Crystal & Space group & Theory & Result \\
\hline
YTaOs4 & F-43m & DFT (PBE) & unit cell volume (Z = 4) 409.4 Å³ \\
BaZnB$_2$O$_5$ & C2 & hybrid DFT (HSE06) & unit-cell volume (18 atoms) 240.7 Å³ \\
TaNbN$_2$ & P$\bar{6}$m2 & MACE-MPA-0 (machine-learned potential) & cell volume V 43.64 Å³; number of formula units Z 1 \\
Os$_2$WSi & Pnma & DFT (PBE) & conventional cell volume (Z = 4) 233.0 Å³; volume per atom 14.56 Å³ \\
cubic CsK$_2$Sb & - & r2SCAN+rVV10 & cell volume V 624.3 Å³; number of atoms in the cell 16; volume per atom 39.02 Å³ \\
Sr2CrReO6 & Fm-3m & SevenNet-0 (machine-learned potential) & unit-cell volume 499.0 Å³; number of atoms in the cell 40; volume per atom 12.47 Å³ \\
Fe$_2$B & I4/mcm & DFT (PBEsol) & volume of the conventional unit cell 103.2 Å³; number of formula units Z 4; volume per atom 8.600 Å³ \\
rock-salt LaSb & Fm-3m & DFT (PBEsol) & unit cell volume (Z = 4) 268.5 Å³ \\
GaAlSb2 & R3m & DFT (PBE) & unit cell volume (hexagonal axes) 361.8 Å³; number of formula units Z 3 \\
GeCrTe$_3$ & R$\bar{3}$ & MACE-MPA-0+D3(BJ) (machine-learned potential) & conventional cell volume (hexagonal axes, Z = 6) 800.3 Å³ \\
Bi$_3$AsS$_3$ & P2$_1$/m & r2SCAN+rVV10 & unit cell volume (Z = 2) 379.3 Å³ \\
ScZrMnAl$_3$ & P$\bar{3}$m1 & DFT (r2SCAN) & cell volume V (Z = 2) 211.6 Å³; volume per atom 17.63 Å³ \\
BaBiN$_3$ & Pm$\bar{3}$m & hybrid DFT (HSE06) & cell volume 82.15 Å³; number of atoms in the cell 5 \\
ScCuSi & P6$_3$mc & DFT (r2SCAN) & cell volume (6 atoms) 93.84 Å³; volume per atom 15.64 Å³ \\
Ti$_5$VC$_6$ & C2/m & DFT (r2SCAN) & unit-cell volume (24 atoms) 238.4 Å³ \\
CeAg3Sb2 & P-3m1 & DFT (r2SCAN) & conventional cell volume (6 atoms) 140.1 Å³; volume per atom 23.35 Å³ \\